formula & symmetry & system & method & remark & result & experiment \\
\hline
magnesium oxide & - & substitutional sodium on the magnesium site paired with an oxygen vacancy (NaMg–VO) & r2SCAN & - & transition level above valence band (+1/0) 2.34 eV; transition level above valence band (0/-1) 3.75 eV & - \\
Rh$_{2}$IrGe$_{4}$ & C2/m, #12 & - & r2SCAN & - & plasma frequency 3.86 eV; rms Fermi velocity 5.37 ×10⁵ m/s; resistivity times mean free path 18.6 ×10⁻¹⁶ Ω m²; lowest plasma frequency 2.63 eV; highest plasma frequency 5.39 eV; resistivity times mean free path along best axis 10.5 ×10⁻¹⁶ Ω m² & - \\
Co$_{3}$B/4H-SiC(0001) & - & - & r2SCAN with HSE06 band edges & this method failed its lab check & electron barrier 1.19 eV; hole barrier 1.95 eV & - \\
SeS2 & P1 & - & r2SCAN & signs depend on the cell's orientation & second-harmonic coefficient (d11) -3.23 pm/V; second-harmonic coefficient (d16) -2.20 pm/V; second-harmonic coefficient (d32) 1.86 pm/V; second-harmonic coefficient (d31) -0.15 pm/V & - \\
Ba$_{2}$IrAuZn$_{6}$ & Fm$\bar{3}$m, #225 & - & r2SCAN & - & colour CIELAB (L*) 72; colour CIELAB (a*) 2; colour CIELAB (b*) -7; colour CIELAB (C*) 7 & - \\
TiNbRhIr & I$\bar{4}$m2, #119 & - & r2SCAN & - & mean interband ε2 from 800 to 2500 nm 27 & - \\
InP/Hg0.125Zn0.875Se0.5Te0.5 on InP(110) & - & - & HSE06 + SOC & - & hole barrier from the first layer into the second -0.181 eV; calculated first layer's gap 1.384 eV; calculated second layer's gap 1.562 eV & - \\
ThOsH6 & R-3m & - & HSE06 & - & calculated smallest direct gap 3.689 eV; hole mass (harmonic mean over directions) 2.442 m_e; shear modulus (Hill average) 65.75 GPa; Young's modulus (Hill average) 164.8 GPa; elastic constant C11 236.5 GPa; elastic constant C12 65.25 GPa & - \\
CuAgGeS$_{2}$Te & Cm, #8 & +3% biaxial strain in the (010) plane, other dimensions held & PBEsol & - & lowest optical phonon at the zone centre (negative if imaginary) 44.25 cm⁻¹ & - \\
amorphous Al59Na30Ti11 oxide & - & - & r2SCAN with HSE06's shift & a learned potential made the glass & calculated Tauc gap 4.630 eV; refractive index at 633 nm 1.661 & - \\
HgCd$_{5}$O$_{6}$ & C2/m, #12 & one cadmium and one mercury atom with their lattice sites swapped, charge: 0 & r2SCAN & - & energy to exchange two nearby atoms 0.00 eV & - \\
ScHf$_{3}$N$_{5}$ & Cm, #8 & - & r2SCAN & - & formation energy -1.94 eV per atom & - \\
TiVIrAl & F$\bar{4}$3m, #216 & - & r2SCAN & - & electrons per atom (filled shells, Al 3p) 2.6; band centre from the valence band top (filled shells, Al 3p) -3.54 eV & - \\
Sr2Ta2O7 & Cmcm & at 20 GPa & HSE06 & - & calculated smallest direct gap 4.069 eV & Sr2Ta2O7 (Cmcm) at ambient pressure: band gap = 4.6 eV (powder) \\
Fr$_{2}$NiO$_{2}$ & I4/mmm, #139 & substitutional nitrogen on the oxygen site (NO), 1 in 10 & PBEsol & - & net spin moment of the cell 9 μB; largest spin moment on one atom 1.195 μB & - \\
GeSi7C8 & F-43m & - & GFN1-xTB (tight binding) & - & electron effective mass 0.43 electron masses & - \\
Au$_{3}$Ag$_{2}$ & C2/m, #12 & at 8 GPa & PBEsol & - & density of states within about 0.2 eV of the Fermi level 0.260 states/eV per atom & - \\
Sr$_{10}$Bi$_{4}$O$_{3}$ & I4/mmm, #139 & (103)-oriented surface, a half layer of Sr termination above SrO & r2SCAN+rVV10 & - & outer atoms move out from slab middle (Sr) 0.18 Å & - \\
Sr$_{2}$Ir$_{4}$SnAs$_{3}$ & P$\bar{4}$m2, #115 & - & r2SCAN & - & reflectance (450 nm) 42 %; reflectance (550 nm) 45 %; reflectance (633 nm) 53 %; reflectance (650 nm) 55 % & - \\
Ga$_{2}$GeTe & I$\bar{4}$2d, #122 & - & HSE06+D3 & - & calculated band gap 1.27 eV & - \\
Ti$_{3}$CO$_{2}$ & Fddd, #70 & (010)-oriented surface, Ti termination above TiCO$_{2}$ & r2SCAN & - & tensile surface stress averaged over directions 4.0 N/m & - \\
CaAg$_{2}$SiTe$_{4}$ & I$\bar{4}$2m, #121 & - & HSE06 + SOC & - & undoped Seebeck coefficient with scattering by density of states (900 K) -267 μV/K & - \\
IrCu$_{5}$ & C2/m, #12 & - & r2SCAN & - & bulk modulus 188 GPa & - \\
BeCdGe$_{2}$P$_{4}$ & I$\bar{4}$, #82 & - & r2SCAN+rVV10, from the elastic constants & - & longitudinal sound speed of a polycrystal 6.08 km/s; shear sound speed of a polycrystal 3.53 km/s; Debye temperature from the elastic constants 429 K & - \\